{"compound": "lithium erbium tetraphosphate", "space_group": "C2/c, monoclinic", "method": "DFT (r2SCAN)", "largest phonon frequency in the Brillouin zone [cm⁻¹]": 1349, "highest zone-centre LO frequency [cm⁻¹]": 1340, "⟨ωph⟩ [cm⁻¹]": 531, "Debye temp. (from avg. phonon frequency) [K]": 1019, "max. phononic bandgap width [cm⁻¹]": 106, "vibrational energy at 0 K [meV/atom]": 98.8}
{"compound": "Mn2Ti2O5Br2", "space_group": "I4/mmm, tetragonal", "method": "hybrid DFT (HSE06)", "calculated smallest direct gap [eV]": 3.12}
{"compound": "Sc2MoN4", "space_group": "Pmma, orthorhombic", "method": "PET-MAD, harmonic, on a structure that the potential relaxed and DFT didn't", "minimum optical mode frequency at Γ from a machine-learning force field (MLFF, imaginary modes negative) [cm⁻¹]": 87, "highest Γ-point phonon frequency without LO-TO splitting (machine-learning potential) [cm⁻¹]": 908, "lowest cell-doubling zone-boundary phonon frequency (MLIP, imaginary modes shown as negative) [cm⁻¹]": 54, "MLIP minimum phonon frequency ω_min (negative if imaginary, otherwise 0) [cm⁻¹]": 0, "highest phonon wavenumber calculated with a machine-learning force field [cm⁻¹]": 929, "average phonon frequency from a machine-learning interatomic potential [cm⁻¹]": 394}
{"compound": "K2Mn(SO4)2·2H2O", "space_group": "P-1, triclinic", "method": "r²SCAN+U", "constant-volume specific heat (Cv, 298 K) [J g⁻¹ K⁻¹]": 0.803}
{"compound": "Rb2Cd2SeS2", "space_group": "C2/m", "method": "r²SCAN+rVV10", "m*_DOS (electrons) [m0]": 0.27, "CB effective density of states at 300 K [per cm³]": 3.5e+18, "energy of the next conduction band above the lowest one [eV]": 1.76, "valence-band hole effective mass [m0]": 1.2, "DOS effective mass m*_DOS (holes) [m0]": 3.2, "valence-band effective DOS at 300 K [per cm³]": 1.5e+20}
{"compound": "Ti2VMo2", "space_group": "R-3m, rhombohedral", "method": "SCAN+rVV10", "formation energy [eV atom⁻¹]": -0.1}
{"compound": "Fm-3m ScN(100) on P-1 In4Sn3O12(01-1)", "method": "r²SCAN+rVV10 with HSE06 band edges", "valence-band edge of the film above that of the substrate [eV]": 3.08, "conduction-band edge of the film above that of the substrate [eV]": 1.22}
{"compound": "TbNiGe3", "space_group": "Cmmm, orthorhombic", "method": "DFT (r2SCAN)", "shear modulus of elasticity [GPa]": 70.6, "E [GPa]": 174, "ν": 0.23, "volumetric mass density [g/cc]": 8.10, "K [GPa]": 106, "universal elastic anisotropy index": 0.16}
{"compound": "Rb5Tl9", "space_group": "P-62m, hexagonal", "method": "DFT (r2SCAN)", "Bader volume averaged over Rb sites [Å3]": 35.4, "Bader volume averaged over Tl sites [Å3]": 42.4}
{"compound": "Y4IrAg3", "space_group": "R-3m, rhombohedral", "method": "DFT (r2SCAN)", "Y–Ir nearest-neighbor distance [Å]": 2.91, "Y–Ag nearest-neighbor distance [Å]": 3.01}
{"compound": "AlGe", "space_group": "P-1, triclinic", "method": "DFT (r2SCAN)", "absorptance averaged over the solar spectrum in the opaque limit [%]": 48, "daylight transmission at 10 nm thickness [%]": 15, "hyperbolic bandwidth [eV]": 0.00, "mean interband ε″ (800–2500 nm)": 15}
{"compound": "Li14Cr2N8H", "space_group": "P-3", "method": "DFT (r2SCAN)", "average volume per atom [Å³/atom]": 10}
{"compound": "MnAu5Sb", "space_group": "P4/mmm", "method": "DFT (r2SCAN)", "ρ × λ (worst axis) [×10⁻¹⁶ Ω m²]": 12.0}
{"compound": "NiIn2SnTe", "space_group": "P4/mmm, tetragonal", "method": "r²SCAN+rVV10", "formation energy [eV atom⁻¹]": -0.2}
{"compound": "GaAl2PAs2", "space_group": "Imm2, orthorhombic", "method": "PBEsol+SOC", "calculated VBM–CBM gap [eV]": 1.3}
{"compound": "AgNb2F12", "space_group": "P-1, triclinic", "method": "r²SCAN+rVV10", "mean on-site force constant Φii of Ag [N/m]": 214, "mean on-site force constant Φii of Nb [N/m]": 691, "mean on-site force constant Φii of F [N/m]": 155}
{"compound": "Mo2B9P13", "space_group": "R3m, rhombohedral", "method": "DFT (r2SCAN)", "volumetric mass density [g/cc]": 3.74, "cohesive energy [eV atom⁻¹]": 5.09}
{"compound": "InSe3", "space_group": "P1, triclinic", "system": "Br_Se center, Wyckoff 1a (0.56, 0.9, 0.86), at the chemical potential limit that most favors the defect", "method": "r²SCAN+rVV10 with HSE06 band edges", "defect formation energy at the valence band maximum (q = +1) [eV]": 0.49, "defect formation energy at the valence band maximum (q = 0) [eV]": 1.59, "defect formation energy at the valence band maximum (q = -1) [eV]": 2.37}
{"compound": "YRh2B2C", "space_group": "I4/mmm, tetragonal", "method": "DFT (r2SCAN)", "free-carrier plasma frequency [eV]": 4.63, "root-mean-square Fermi velocity [×10⁵ m/s]": 5.41, "electrical resistivity times electron MFP [×10⁻¹⁶ Ω m²]": 13.6, "minimum plasma frequency [eV]": 4.34, "Drude plasma energy (maximum over directions) [eV]": 4.77, "resistivity–mean free path product along the best axis [×10⁻¹⁶ Ω m²]": 13.0}
{"compound": "Ce4C2Br5", "space_group": "Immm", "method": "r²SCAN+rVV10", "electric field gradient (EFG) Vzz at carbon nuclei [×10²¹ V/m²]": -1.99, "EFG asymmetry (C)": 0.13}
{"compound": "HfTiNbPt", "space_group": "P4mm, tetragonal", "method": "DFT (r2SCAN)", "ε″ (interband, 3 eV)": 12, "ε″ (interband, 5 eV)": 10}
{"compound": "BaPbSn2Te4", "space_group": "P2/m, monoclinic", "method": "r²SCAN+rVV10", "electric field gradient (EFG) Vzz at barium nuclei [×10²¹ V/m²]": -1.65, "EFG asymmetry (Ba)": 0.31, "Ba quadrupolar coupling magnitude [MHz]": 9.43, "highest-frequency Ba NQR line [MHz]": 4.79, "electric field gradient (EFG) Vzz at lead nuclei [×10²¹ V/m²]": -2.75, "EFG asymmetry (Pb)": 0.84}
{"compound": "HgZn3S3Te", "space_group": "R3m, rhombohedral", "system": "under uniaxial strain of -1.6% in the [1-100] direction", "method": "Stillinger-Weber (force field)", "average volume per atom [Å³/atom]": 23}
{"compound": "mercury difluoride", "space_group": "Pnma, orthorhombic", "method": "PET-MAD-S 1.6 (machine-learned potential)", "frequency of the lowest Γ-point optical mode (negative values denote imaginary frequencies) [cm⁻¹]": 40.66}